crystal	symmetry	method	remark	result
Sc₃InO₂	Pmmn	DFT-r2SCAN	-	volume of the conventional unit cell 215.8 Å³; number of atoms in the cell 12; volume per atom 17.98 Å³
MnFe₂	Fmmm	DFT-PBEsol	-	volume of the conventional unit cell 128.5 Å³; number of formula units Z 4
ZrTe	P-6m2	HISS	-	volume of the conventional unit cell 47.28 Å³; number of atoms in the cell 2
Cs₂AgF₄	Cmce	DFT-r2SCAN	-	volume of the conventional unit cell (28 atoms) 595.0 Å³
Bi₃Ni₂TaO₉	P2₁/c	r²SCAN+U	-	volume of the conventional unit cell 746.4 Å³; number of formula units Z 4
YAgAu4Al2	R-3m	DFT-r2SCAN	-	volume of the conventional unit cell (hexagonal axes, 24 atoms) 454.1 Å³
Li₃Pd₂H₇	I4/mmm	DFT-r2SCAN	-	volume of the conventional unit cell 198.7 Å³; number of formula units Z 2
CsK₂CeBr₈	P2/m	r²SCAN+rVV10	-	volume of the conventional unit cell (Z = 1) 408.8 Å³; volume per atom 34.07 Å³
YAl₂	P6₃/mmc	DFT-r2SCAN	-	volume of the conventional unit cell 484.6 Å³; number of formula units Z 8
Ca₂Tl₂N	P3̄m1	rev-vdW-DF2	-	volume of the conventional unit cell 117.1 Å³; number of atoms in the cell 5
TiCo₄Ge₆	I4̄2m	DFT-r2SCAN	-	volume of the conventional unit cell 315.7 Å³; number of atoms in the cell 22
Re₄Te₃S₅	R3m	r²SCAN+rVV10	-	volume of the conventional unit cell (hexagonal axes) 732.6 Å³; number of formula units Z 3; volume per atom 20.35 Å³
cubic perovskite CsCaCl3	Pm-3m	DFT-PBE	-	volume of the conventional unit cell (Z = 1) 163.3 Å³; volume per atom 32.66 Å³
In₄AsP₃	Cm	DFT-HSE06	-	volume of the conventional unit cell 421.8 Å³; number of formula units Z 2
InVSe₄	P2/m	PBE+D3(BJ)	-	volume of the conventional unit cell 132.0 Å³; number of formula units Z 1
wurtzite AlN	P63mc	DFT-r2SCAN	-	volume of the conventional unit cell 41.60 Å³; number of atoms in the cell 4; volume per atom 10.40 Å³
Pd₃Se₂	Cmcm	vdW-DF3-opt2	-	volume of the conventional unit cell 344.6 Å³; number of atoms in the cell 20
Mg₂La₄IrRh₅Ga₈	Fmm2	PET-OMAD-S (machine-learned potential)	doubtful: it relaxed to a cell whose proportions differ from the given one's by over 8%	volume of the conventional unit cell (80 atoms) 1520 Å³
Ni₈PdAuSn₂	P1̄	DFT-r2SCAN	-	volume of the conventional unit cell 154.7 Å³; number of formula units Z 1
K₂CdF₂Cl₂	I4/mmm	DFT-PBEsol	-	volume of the conventional unit cell (Z = 2) 356.6 Å³; volume per atom 25.47 Å³
Ge4Si7C	Pm	DFT-r2SCAN	-	volume of the conventional unit cell (12 atoms) 228.7 Å³; volume per atom 19.06 Å³
Hf₄ZrSn₂Sb₂	Cmcm	r²SCAN+rVV10	-	volume of the conventional unit cell 773.6 Å³; number of atoms in the cell 36
V₁₀NiPt	P1̄	HSE12	-	volume of the conventional unit cell (12 atoms) 154.0 Å³
CaAgO2	C2/m	DFT-HSE06	-	volume of the conventional unit cell (Z = 4) 217.1 Å³